r2SCAN gives PtCu4Zn4 (space group I4/mmm, #139) an energy above the convex hull of 39 meV per atom, a cohesion energy of 3.21 eV/atom, a density of states at the Fermi level of 0.31 per eV per atom, a bare Sommerfeld coefficient of 6.66 mJ/(mol K²), a mass density of 10.23 g/cm3 and a ΔHf (incl. SOC) of -0.187 eV/atom. r2SCAN+rVV10 predicts that Ba4AuI2Cl (space group P2/m, #10) has an energy above the convex hull of 50 meV per atom, a cohesion energy of 3.65 eV/atom, a density of states at the Fermi level of 0.73 per eV per atom, a bare Sommerfeld coefficient of 13.76 mJ/(mol K²), a mass density of 5.51 g/cm3 and a ΔHf (incl. SOC) of -1.535 eV/atom. r2SCAN predicts that Hf2NiN (space group Cmcm) has an energy above the convex hull of 91 meV per atom, a cohesion energy of 6.67 eV/atom, a density of states at the Fermi level of 0.52 per eV per atom, a bare Sommerfeld coefficient of 4.88 mJ/(mol K²), a mass density of 12.79 g/cm3 and a ΔHf (incl. SOC) of -1.127 eV/atom. r2SCAN gives CoRh9Ir2 (space group P4/mmm, #123) an energy above the convex hull of 22 meV per atom, a cohesion energy of 5.66 eV/atom, a density of states at the Fermi level of 0.99 per eV per atom, a bare Sommerfeld coefficient of 28.0 mJ/(mol K²), a mass density of 13.9 g/cm3 and a ΔHf (incl. SOC) of -0.003 eV/atom.